{"compound": "RhPdPtSb", "space_group": "P4/nmm", "method": "r2SCAN meta-GGA", "V_zz(Sb) [×10²¹ V/m²]": -0.72, "η_Q(Sb)": 0.00, "modulus of the antimony nuclear quadrupole coupling e²Qq/h [MHz]": 9.48, "highest-frequency Sb NQR line [MHz]": 2.84}
{"compound": "Ti2VAg", "space_group": "P4/mmm", "method": "r2SCAN meta-GGA", "V_zz(Ti) [×10²¹ V/m²]": 0.61, "η_Q(Ti)": 0.00, "modulus of the titanium nuclear quadrupole coupling e²Qq/h [MHz]": 3.66, "highest-frequency Ti NQR line [MHz]": 0.784, "V_zz(V) [×10²¹ V/m²]": 5.45, "η_Q(V)": 0.00}
{"compound": "Ba3U2SnS9 (barium uranium tin sulfide)", "space_group": "No. 164", "method": "r2SCAN+rVV10", "V_zz(Sn) [×10²¹ V/m²]": -1.51, "η_Q(Sn)": 0.00}
{"compound": "intermetallic Au8In2Al3", "space_group": "No. 65", "method": "r2SCAN meta-GGA", "V_zz(In) [×10²¹ V/m²]": -4.62, "η_Q(In)": 0.70, "modulus of the indium nuclear quadrupole coupling e²Qq/h [MHz]": 86.2, "highest-frequency In NQR line [MHz]": 13.8}
{"compound": "intermetallic Ni5Pd", "space_group": "No. 59", "method": "r2SCAN meta-GGA", "V_zz(Pd) [×10²¹ V/m²]": -0.71, "η_Q(Pd)": 0.79, "modulus of the palladium nuclear quadrupole coupling e²Qq/h [MHz]": 11.3, "highest-frequency Pd NQR line [MHz]": 3.09}
{"compound": "Ni4PtGa", "space_group": "Imma", "method": "r2SCAN meta-GGA", "V_zz(Ga) [×10²¹ V/m²]": -7.90, "η_Q(Ga)": 0.77, "modulus of the gallium nuclear quadrupole coupling e²Qq/h [MHz]": 32.7, "highest-frequency Ga NQR line [MHz]": 17.9}
{"compound": "BaCu2BiSb (barium copper bismuth antimonide)", "space_group": "No. 129", "method": "r2SCAN+rVV10", "V_zz(Ba) [×10²¹ V/m²]": 3.28, "η_Q(Ba)": 0.00, "modulus of the barium nuclear quadrupole coupling e²Qq/h [MHz]": 18.7, "highest-frequency Ba NQR line [MHz]": 9.36, "V_zz(Bi) [×10²¹ V/m²]": -65.3, "η_Q(Bi)": 0.00}
{"compound": "intermetallic HfZnAl", "space_group": "No. 74", "method": "r2SCAN meta-GGA", "V_zz(Hf) [×10²¹ V/m²]": 2.73, "η_Q(Hf)": 0.62, "modulus of the hafnium nuclear quadrupole coupling e²Qq/h [MHz]": 222, "highest-frequency Hf NQR line [MHz]": 45.7, "V_zz(Zn) [×10²¹ V/m²]": 2.55, "η_Q(Zn)": 0.09}
{"compound": "CsK2Sc(PO4)2", "space_group": "P-3m1", "method": "r2SCAN meta-GGA", "V_zz(P) [×10²¹ V/m²]": -2.60, "η_Q(P)": 0.00}
{"compound": "Cs2Ag2CdCl6 (cesium silver cadmium chloride)", "space_group": "No. 166", "method": "r2SCAN+rVV10", "V_zz(Cd) [×10²¹ V/m²]": -1.40, "η_Q(Cd)": 0.00, "V_zz(Cl) [×10²¹ V/m²]": 11.0, "η_Q(Cl)": 0.32, "modulus of the chlorine nuclear quadrupole coupling e²Qq/h [MHz]": 21.7, "highest-frequency Cl NQR line [MHz]": 11.0}
{"compound": "Ca2LaZn2Si2 (calcium lanthanum zinc silicide)", "space_group": "No. 166", "method": "r2SCAN+rVV10", "V_zz(Si) [×10²¹ V/m²]": -0.22, "η_Q(Si)": 0.00}
{"compound": "Rb2Ti(IO3)6", "space_group": "No. 148", "method": "r2SCAN meta-GGA", "V_zz(Rb) [×10²¹ V/m²]": 3.12, "η_Q(Rb)": 0.00, "modulus of the rubidium nuclear quadrupole coupling e²Qq/h [MHz]": 10.1, "highest-frequency Rb NQR line [MHz]": 5.04, "V_zz(Ti) [×10²¹ V/m²]": -0.185, "η_Q(Ti)": 0.00}
{"compound": "Nb2V2Mo3", "space_group": "C2/m", "method": "r2SCAN meta-GGA", "V_zz(Nb) [×10²¹ V/m²]": -2.91, "η_Q(Nb)": 0.34, "modulus of the niobium nuclear quadrupole coupling e²Qq/h [MHz]": 22.5, "highest-frequency Nb NQR line [MHz]": 3.72, "V_zz(V) [×10²¹ V/m²]": 0.73, "η_Q(V)": 0.66}
{"compound": "CsBaBiCl6 (cesium barium bismuth chloride)", "space_group": "No. 163", "method": "r2SCAN+rVV10", "V_zz(Cl) [×10²¹ V/m²]": 8.61, "η_Q(Cl)": 0.21, "modulus of the chlorine nuclear quadrupole coupling e²Qq/h [MHz]": 17.0, "highest-frequency Cl NQR line [MHz]": 8.57}
{"compound": "La6Sb3As2Te", "space_group": "C2/m", "method": "r2SCAN+rVV10", "V_zz(As) [×10²¹ V/m²]": -0.78, "η_Q(As)": 0.08, "modulus of the arsenic nuclear quadrupole coupling e²Qq/h [MHz]": 5.88, "highest-frequency As NQR line [MHz]": 2.94, "V_zz(Te) [×10²¹ V/m²]": -1.98, "η_Q(Te)": 0.13}
{"compound": "Nb2RhS6", "space_group": "C2/m", "method": "r2SCAN+rVV10", "V_zz(Rh) [×10²¹ V/m²]": 11.2, "η_Q(Rh)": 0.56, "V_zz(Nb) [×10²¹ V/m²]": -3.94, "η_Q(Nb)": 0.75, "modulus of the niobium nuclear quadrupole coupling e²Qq/h [MHz]": 30.5, "highest-frequency Nb NQR line [MHz]": 4.84}
{"compound": "AgPdF6 (silver palladium fluoride)", "space_group": "No. 2", "method": "r2SCAN meta-GGA", "V_zz(Ag) [×10²¹ V/m²]": -22.9, "η_Q(Ag)": 0.30}
{"compound": "AcRhSbO", "space_group": "No. 129", "method": "r2SCAN meta-GGA", "V_zz(Ac) [×10²¹ V/m²]": 16.6, "η_Q(Ac)": 0.00, "V_zz(Rh) [×10²¹ V/m²]": 0.94, "η_Q(Rh)": 0.00, "V_zz(Sb) [×10²¹ V/m²]": -4.61, "η_Q(Sb)": 0.00}
{"compound": "CuFeBr2Cl2", "space_group": "No. 1", "method": "r2SCAN+U+rVV10", "V_zz(Cu) [×10²¹ V/m²]": -1.39, "η_Q(Cu)": 0.11, "modulus of the copper nuclear quadrupole coupling e²Qq/h [MHz]": 7.41, "highest-frequency Cu NQR line [MHz]": 3.71, "V_zz(Fe) [×10²¹ V/m²]": 1.32, "η_Q(Fe)": 0.15}
{"compound": "C18H9Cl3FeI2", "space_group": "No. 2", "method": "r2SCAN+rVV10", "V_zz(Fe) [×10²¹ V/m²]": 10.9, "η_Q(Fe)": 0.21}
{"compound": "Y2Pd3P (yttrium palladium phosphide)", "space_group": "No. 69", "method": "r2SCAN meta-GGA", "V_zz(P) [×10²¹ V/m²]": -1.88, "η_Q(P)": 0.03}
{"compound": "Al2TiI4Br4", "space_group": "No. 12", "method": "r2SCAN+U+rVV10", "V_zz(Al) [×10²¹ V/m²]": -1.34, "η_Q(Al)": 0.14, "modulus of the aluminum nuclear quadrupole coupling e²Qq/h [MHz]": 4.73, "highest-frequency Al NQR line [MHz]": 1.41, "V_zz(Ti) [×10²¹ V/m²]": -4.96, "η_Q(Ti)": 0.51}
{"compound": "CaCuAgSi2 (calcium copper silver silicide)", "space_group": "No. 119", "method": "r2SCAN meta-GGA", "V_zz(Ca) [×10²¹ V/m²]": 0.74, "η_Q(Ca)": 0.00, "modulus of the calcium nuclear quadrupole coupling e²Qq/h [MHz]": 0.732, "highest-frequency Ca NQR line [MHz]": 0.157, "V_zz(Cu) [×10²¹ V/m²]": -0.48, "η_Q(Cu)": 0.00}
{"compound": "(SeBr3)(IBr2)", "space_group": "No. 2", "method": "r2SCAN+rVV10", "V_zz(Se) [×10²¹ V/m²]": -23.7, "η_Q(Se)": 0.32}
{"compound": "RbYbI3 (rubidium ytterbium iodide)", "space_group": "No. 62", "method": "r2SCAN+rVV10", "V_zz(Rb) [×10²¹ V/m²]": -1.02, "η_Q(Rb)": 0.69, "modulus of the rubidium nuclear quadrupole coupling e²Qq/h [MHz]": 3.31, "highest-frequency Rb NQR line [MHz]": 1.78, "V_zz(Yb) [×10²¹ V/m²]": -4.27, "η_Q(Yb)": 0.90}
{"compound": "Ni8Sn2Ge", "space_group": "Immm", "method": "r2SCAN meta-GGA", "V_zz(Sn) [×10²¹ V/m²]": -4.02, "η_Q(Sn)": 0.30, "V_zz(Ge) [×10²¹ V/m²]": 7.23, "η_Q(Ge)": 0.15, "modulus of the germanium nuclear quadrupole coupling e²Qq/h [MHz]": 34.3, "highest-frequency Ge NQR line [MHz]": 5.70}
{"compound": "intermetallic YScMg", "space_group": "No. 129", "method": "r2SCAN meta-GGA", "V_zz(Y) [×10²¹ V/m²]": -2.04, "η_Q(Y)": 0.00, "V_zz(Sc) [×10²¹ V/m²]": 0.03, "V_zz(Mg) [×10²¹ V/m²]": -0.27, "η_Q(Mg)": 0.00, "modulus of the magnesium nuclear quadrupole coupling e²Qq/h [MHz]": 1.32}
{"compound": "RbCaGaF6 (rubidium calcium gallium fluoride)", "space_group": "No. 74", "method": "r2SCAN meta-GGA", "V_zz(Rb) [×10²¹ V/m²]": 2.06, "η_Q(Rb)": 0.58, "modulus of the rubidium nuclear quadrupole coupling e²Qq/h [MHz]": 6.64, "highest-frequency Rb NQR line [MHz]": 3.50, "V_zz(Ca) [×10²¹ V/m²]": -4.85, "η_Q(Ca)": 0.96}
{"compound": "intermetallic CaPt2Al", "space_group": "No. 194", "method": "r2SCAN meta-GGA", "V_zz(Ca) [×10²¹ V/m²]": -2.40, "η_Q(Ca)": 0.00, "modulus of the calcium nuclear quadrupole coupling e²Qq/h [MHz]": 2.37, "highest-frequency Ca NQR line [MHz]": 0.508, "V_zz(Al) [×10²¹ V/m²]": 3.40, "η_Q(Al)": 0.00}
{"compound": "BiZnCrO5", "space_group": "P21/c", "method": "r2SCAN+U", "V_zz(Bi) [×10²¹ V/m²]": -46.3, "η_Q(Bi)": 0.42, "modulus of the bismuth nuclear quadrupole coupling e²Qq/h [MHz]": 472, "highest-frequency Bi NQR line [MHz]": 77.6, "V_zz(Zn) [×10²¹ V/m²]": 4.26, "η_Q(Zn)": 0.86}
{"compound": "Ag3AsSe3", "space_group": "R3c", "method": "r2SCAN meta-GGA", "V_zz(Ag) [×10²¹ V/m²]": -13.2, "η_Q(Ag)": 0.60, "V_zz(As) [×10²¹ V/m²]": -13.9, "η_Q(As)": 0.00, "modulus of the arsenic nuclear quadrupole coupling e²Qq/h [MHz]": 104, "highest-frequency As NQR line [MHz]": 52.2}
{"compound": "ZnInGa3", "space_group": "I4mm", "method": "r2SCAN meta-GGA", "V_zz(Zn) [×10²¹ V/m²]": -4.03, "η_Q(Zn)": 0.02, "modulus of the zinc nuclear quadrupole coupling e²Qq/h [MHz]": 11.9, "highest-frequency Zn NQR line [MHz]": 3.57, "V_zz(In) [×10²¹ V/m²]": 3.53, "η_Q(In)": 0.08}